DFT results

DFT (LDA) predicts that IrMo [P-6m2] has a cell volume (Z = 1) of 28.82 Å³ and a volume per atom of 14.41 Å³.
PET-OMat-S (machine-learned potential) gives Ag2CdGeNi2 [P-6m2] a unit cell volume (Z = 1) of 92.41 Å³.